AlIrBr6 in C2 was studied in r2SCAN+rVV10, where its electron affinity of the monolayer equals 3.88 eV, its layer thickness between outermost atomic planes equals 2.84 Å, its layer strain upon isolation from the bulk equals 0.0 %, its bulk interlayer spacing equals 6.11 Å and its minimum interlayer atom–atom distance equals 3.82 Å.
CaCo2Cl6 in C2/m was studied in r2SCAN+U+rVV10, where its electron affinity of the monolayer equals 4.35 eV, its layer thickness between outermost atomic planes equals 7.77 Å, its bulk interlayer spacing equals 9.88 Å and its minimum interlayer atom–atom distance equals 3.54 Å.